At the DFT (PBEsol) level, Ag3Cs2H5 (space group C2/m) shows a unit cell volume of 362.7 Å³ and a number of atoms in the cell of 20.
At the PET-OMat-S (machine-learned potential) level, Ce2PdPt5Al4 (space group Cmmm) shows a volume of the conventional unit cell (Z = 2) of 437.2 Å³.
At the DFT (LDA) level, AlAs2B (space group Pmm2) shows a unit-cell volume (12 atoms) of 210.3 Å³ and a volume per atom of 17.52 Å³.
According to EAM (force field), CoCuPt2 (space group Pmmm) has a unit cell volume of 51.36 Å³, a number of atoms in the cell of 4 and a volume per atom of 12.84 Å³.
At the r²SCANh level, K2LiYP2 (space group P-4m2) shows a volume of the conventional unit cell (Z = 1) of 161.5 Å³ and a volume per atom of 26.91 Å³.
At the SevenNet-0 (machine-learned potential) level, uranium trioxide (space group P212121) shows a cell volume V of 221.3 Å³, a number of formula units Z of 4 and a volume per atom of 13.83 Å³.
According to r²SCAN+rVV10, K2S11Si5 (space group P1) has a unit cell volume of 442.6 Å³ and a number of formula units Z of 1.
At the DFT (r2SCAN) level, C2GeSi3 (space group Imm2) shows a cell volume of 157.6 Å³ and a number of atoms in the cell of 12.
At the WC level, Cs2HOCl (space group P21/m) shows a volume of the unit cell of 273.1 Å³ and a number of atoms in the cell of 10.
According to SevenNet-l3i5 (machine-learned potential), BaCaHf2O6 (space group P4/mmm) has a cell volume V of 143.2 Å³ and a number of atoms in the cell of 10.
According to DFT (r2SCAN), AgCu2Sn (space group Fm-3m) has a cell volume (16 atoms) of 250.1 Å³.
At the rVV10 level, Pd2Se3 (space group R-3m) shows a unit-cell volume (hexagonal axes) of 304.9 Å³ and a number of atoms in the cell of 15.
According to rev-vdW-DF2, BrClPdTe (space group P-1) has a cell volume of 200.6 Å³, a number of atoms in the cell of 8 and a volume per atom of 25.07 Å³.
At the DFT (PBEsol) level, AlAuC2Mn6 (space group P4/mmm) shows a volume of the conventional unit cell of 111.1 Å³, a number of formula units Z of 1 and a volume per atom of 11.11 Å³.
At the PET-OMat-S (machine-learned potential) level, MgZn2SbS4 (space group I-42m) shows a volume of the conventional unit cell (16 atoms) of 379.9 Å³ and a volume per atom of 23.74 Å³.
According to HSE06+D3, Heusler Co2SnTi has a unit-cell volume of 214.4 Å³ and a number of formula units Z of 4.
At the PET-MAD-S 1.6 (machine-learned potential) level, Sr2Hg4AlInSi2 (space group C2) shows a volume of the unit cell of 480.9 Å³ and a number of formula units Z of 2.
At the hybrid DFT (HSE06) level, LaPtNiZn (space group R3m) shows a cell volume (hexagonal axes, Z = 3) of 235.7 Å³.
According to PET-OMat-S (machine-learned potential), Ba2PPd4Si3 (space group P4mm) has a cell volume (Z = 1) of 202.1 Å³.
At the DFT (r2SCAN) level, Pd2NiSn (space group P4/nmm) shows a unit cell volume (8 atoms) of 119.1 Å³.
At the DFT (r2SCAN) level, Ga3Al2P5 (space group R3m) shows a unit cell volume (hexagonal axes) of 611.5 Å³ and a number of formula units Z of 3.
At the r²SCAN+U+rVV10 level, GeMnO6Te (space group P321) shows a unit-cell volume (27 atoms) of 292.1 Å³.
According to DFT (PBEsol), Cu2MgSnTe4 (space group I-4) has a unit cell volume (16 atoms) of 469.2 Å³.
At the r²SCAN+rVV10 level, strontium peroxide (space group C2/c) shows a cell volume (12 atoms) of 175.1 Å³.
According to mBEEF, KNa4Cl5 (space group Immm) has a unit cell volume of 479.8 Å³, a number of atoms in the cell of 20 and a volume per atom of 23.99 Å³.
At the PW91 level, B2BaO6Sn (space group R-3) shows a cell volume V (hexagonal axes, 30 atoms) of 398.3 Å³ and a volume per atom of 13.28 Å³.
At the DFT (LDA) level, Cu3Au-type Ir3V shows a cell volume (Z = 1) of 53.44 Å³.
At the DFT (PBEsol) level, NiCN2 (space group Cmcm) shows a unit cell volume of 147.6 Å³, a number of atoms in the cell of 16 and a volume per atom of 9.227 Å³.
According to r²SCAN+rVV10, Br8HgMg3 (space group R-3m) has a cell volume V (hexagonal axes) of 987.8 Å³, a number of atoms in the cell of 36 and a volume per atom of 27.44 Å³.
At the DFT (r2SCAN) level, Ir3MnO12Rb2 (space group R-3m) shows a unit cell volume (hexagonal axes, 54 atoms) of 747.9 Å³.
At the DFT (r2SCAN) level, ScTaO4 (space group Pmn21) shows a volume of the unit cell (Z = 2) of 233.6 Å³.
At the PET-OMat-S (machine-learned potential) level, Ag4Ni5 (space group C2/m) shows a conventional cell volume of 249.1 Å³ and a number of atoms in the cell of 18.